First-principles data

Calculations on ZnPtRhNi [No. 119] with DFT (r2SCAN) yield a colour CIELAB (L*) of 84, a colour CIELAB (a*) of -2, a colour CIELAB (b*) of 6 and a colour CIELAB (C*) of 6. With r2SCAN + SOC, we obtain for MoTe2 [P-6m2] (remark: The undoped crystal's own electrons and holes change the coefficient by 10 μV/K or more up to 10¹⁹ per cm³ at 900 K, and the second set's often at heavier doping and lower temperature too. Those values hang on the gap, and on giving electrons and holes the same relaxation time. r2SCAN usually makes a gap too narrow. HSE06 gives these bands a gap of 1.25 eV) a undoped conductivity over relaxation time (a, 600 K) of 0.0010 ×10¹⁸ per Ω m s, a undoped conductivity over relaxation time (a, 900 K) of 0.044 ×10¹⁸ per Ω m s, a undoped conductivity over relaxation time (c, 600 K) of 0.00035 ×10¹⁸ per Ω m s and a undoped conductivity over relaxation time (c, 900 K) of 0.017 ×10¹⁸ per Ω m s. Calculations on holes in ThGa2 [I41/amd] with HSE06 + SOC yield a Seebeck coefficient at 600 K (doping 1e+18 per cm³) of -2 μV/K, a Seebeck coefficient at 600 K (doping 1e+19 per cm³) of 8 μV/K, a Seebeck coefficient at 600 K (doping 1e+20 per cm³) of 87 μV/K and a Seebeck coefficient at 600 K (doping 1e+21 per cm³) of 68 μV/K. With DFT (r2SCAN), we obtain for Ir9La2Ca [No. 166] a colour CIELAB (L*) of 82, a colour CIELAB (a*) of 2, a colour CIELAB (b*) of 1 and a colour CIELAB (C*) of 3.